compound, space group, case, method, distance from antimony to the furthest atom in its first coordination sphere [Å], mean transverse normal strain [%]
orthorhombic Ga2NSb, No. 26, under uniaxial strain of +1.2% in the [100] direction, DFT (r2SCAN), 2.682, -0.338